First-principles data

Crystal, Space group, Case, Functional, Remark, Result
hexagonal TaSi2(10-10)/tetragonal W5Si3(110) interface, -, -, r2SCAN+rVV10, -, interface separation energy 4.28 J/m^2; minimum interfacial distance 2.40 Å; Φ(TaSi2) − Φ(W5Si3) -0.78 eV
hexagonal zinc monoxide, "P6_3mc, hexagonal", "point defect Al_Zn, site 2b at 1/3 2/3 0.17, in the growth that favours it most", r2SCAN with HSE06 band edges, further charges may be stable, midgap formation energy -1.06 eV
monoclinic La4Ga2O9 (lanthanum gallium oxide), "P2_1/c, monoclinic", -, r2SCAN shifted to the HSE06 gap, -, direct-transition absorption onset at α = 1 × 10⁴ cm⁻¹ 5.50 eV; calculated energy difference ΔE (absorption onset minus band gap) 0.16 eV; direct-transition absorption onset at α = 10 × 10⁴ cm⁻¹ 6.18 eV; coefficient of direct absorption for 589 nm light 0.00 per μm; ideal solar conversion efficiency of a 0.5 micron thick PV cell without phonon-assisted absorption 0.0 %
tetragonal Al2CS, "P-4m2, tetragonal", -, HSE06+SOC, -, Seebeck tensor component Saa at 600 K without doping -624 μV K⁻¹; Seebeck tensor component Saa at 900 K without doping -360 μV K⁻¹; thermoelectric power of the undoped crystal parallel to the c axis at 600 K -383 μV K⁻¹; thermoelectric power of the undoped crystal parallel to the c axis at 900 K -312 μV K⁻¹
orthorhombic Ta-Nb-Pt compound TaNb12Pt3, "Pmmm, orthorhombic", -, r²SCAN, -, zz component of the Ta electric-field-gradient tensor in its principal axis system -3.48 ×10²¹ V/m²; tantalum electric field gradient (EFG) asymmetry parameter 0.92; magnitude of the Ta quadrupole coupling constant 266 MHz; highest Ta NQR frequency 51.9 MHz
CaF2, Fm-3m, Y on Ca's site next to Y on Ca's site, HSE06, the host may rearrange around Y_Ca–Y_Ca(0), (+2/0) defect level above the top of the valence band 8.08 eV; (+2/0) defect level below the bottom of the conduction band 1.38 eV
amorphous Al88Y6.4Ni5.6, -, -, r²SCAN, a learned potential made the glass; this method failed its lab check, total thermal conductivity k (600 K) 25.4 W m-1 K-1
rhombohedral Ba-Zn-Ni compound BaZn2Ni, "R3m, rhombohedral", -, r²SCAN, -, ρλ perpendicular to the c-axis 11.30 10⁻¹⁶ Ω m²; ρλ product along [001] 22.52 10⁻¹⁶ Ω m²
monoclinic PbHg2O4 (lead mercury oxide), "C2/m, monoclinic", -, r²SCAN, -, ΔEf -0.62 eV atom⁻¹
YNi2Si2, P4/nmm, -, HSE06, -, density of electronic states g(E) within roughly 0.4 eV on either side of the Fermi level 0.373 states/eV per atom
tetragonal W-Rh-Pt-Ni compound WRhPtNi, "I-4m2, tetragonal", -, PET-OMat-S (machine-learned potential), -, shear modulus (VRH average) 114.2 GPa; Young's modulus (Voigt–Reuss–Hill average) 299.3 GPa; c11 353.1 GPa; c12 210.4 GPa; c13 213.7 GPa; c33 395.8 GPa
tetragonal Cs2BaMgI2Br4, "I4/mmm, tetragonal", -, PBEsol+D3, doubtful: it includes the strain energy of another functional's geometry, ΔEf -2.15 eV atom⁻¹